Calculated properties

formula & space group & method & maximum phonon frequency (r2SCAN) [cm-1] & r2SCAN frequency of the softest cell-doubling mode (imaginary shown as negative) [cm-1] & high-to-low edge ratio of the lowest-lying vibrational band gap at the r2SCAN level (1 if no gap opens) & CV per unit volume at 298 K (r²SCAN, harmonic) [MJ/(m³·K)] \\
\hline
ZnTi6N4 & Cmcm & r²SCAN, harmonic & 628 & 47 & 1.28 & 2.84 \\
post-perovskite calcium iridate & - & r²SCAN, harmonic & 675 & 59 & 1.06 & 2.83 \\